Within r2SCAN+U, tetragonal VF₂ (P4₂/mnm, #136) is found to have an electrons per atom (filled shells, V 3d) of 3.4, a band centre from the valence band top (filled shells, V 3d) of -1.04 eV, an electrons per atom (filled shells, F 2p) of 5.7 and a band centre from the valence band top (filled shells, F 2p) of -6.83 eV.
Within r2SCAN+rVV10, CaO(100)/Si(111), coincidence cell 2 is found to have a shortest distance across of 1.77 Å.
Within mBEEF, the (001) surface of Pt2Pd4In (C2/m) (12.5 Å film) is found to have a density of states within about 0.2 eV of the Fermi level of 0.889 states/eV per atom.
orthorhombic Rb₂NaLiS₂ (Ibam, #72) was studied in r2SCAN+rVV10, where its field gradient Vzz (Rb) equals 2.09 ×10²¹ V/m², its field gradient's asymmetry (Rb) equals 0.60, its quadrupole coupling size (Rb) equals 6.76 MHz, its highest NQR line (Rb) equals 3.58 MHz, its field gradient Vzz (Na) equals 0.77 ×10²¹ V/m² and its field gradient's asymmetry (Na) equals 0.80.
Within DFT (r2SCAN), Ca3Al2Ge2 (Immm) is found to have a formation energy of -0.61 eV per atom.
Within r2SCAN+rVV10, triclinic C₈H₁₆Cl₅NbO₂ (P-1, #2) is found to have a formation energy of -0.54 eV per atom.
Y on Ti's site in amorphous TiO2 (mean over sites) was studied in hybrid DFT (HSE06) (remark: this method failed its lab check; a learned potential made the glass), where its transition level above valence band (0/-1) equals 1.23 eV and its transition level below conduction band (0/-1) equals 3.01 eV.
Within DFT (r2SCAN), the (001) face of tetragonal YAgSe₂ (P-42₁m, #113) (terminated by 2 Se over Y) is found to have an outer atoms move out from slab middle (Se) of 0.08 Å.
Within DFT (r2SCAN), monoclinic Sr₃La₂N₄ (C2/m, #12) is found to have a wavelength (dip in reflectance) of 740 nm and a reflectance (dip in reflectance) of 23 %.
tetragonal MgAg₂SnSe₄ (I-42m, #121) was studied in hybrid DFT (HSE06), where its calculated gap between filled and empty levels equals 1.112 eV.
Within HSE06+SOC, the interface of InGaAs (68.75% In) with In₀.₈₁₂₅Al₀.₁₈₇₅As₀.₇₅P₀.₂₅ on a (001) InP substrate is found to have an electron barrier from the first layer into the second of 0.312 eV, a hole barrier from the first layer into the second of 0.197 eV, a calculated first layer's gap of 0.477 eV and a calculated second layer's gap of 0.986 eV.
Within r2SCAN+rVV10, C15H14N2O2 (P-1) is found to have an electrons per atom (filled shells, N 2p) of 3.4 and a band centre from the valence band top (filled shells, N 2p) of -5.48 eV.
Within r2SCAN+rVV10 shifted to the HSE06 gap, K4Ac3NpS8 (R-3m) is found to have a calculated onset above band gap of 0.11 eV, an onset of direct absorption at 10 per μm of 4.41 eV, a direct absorption at 589 nm of 0.00 per μm and an efficiency of an ideal solar cell 0.5 μm thick by direct absorption of 14.5 %.
Within r2SCAN with HSE06 band edges, a Ti₃Pd₅/ZnTe(110) stack (remark: this method failed its lab check) is found to have an electron barrier of 0.95 eV and a hole barrier of 1.01 eV.
C7H11MnN2O4P (P21) was studied in r2SCAN+rVV10, where its energy above hull equals 150 meV/atom, its cohesive energy equals 4.73 eV/atom and its density equals 1.90 g/cm³.
Within DFT (r2SCAN), Lu2SiS (R-3m) (on the lattice of Sc2SiS) is found to have a density of states within about 0.2 eV of the Fermi level of 0.276 states/eV per atom and a mean Fermi velocity of 4.991 10⁵ m/s.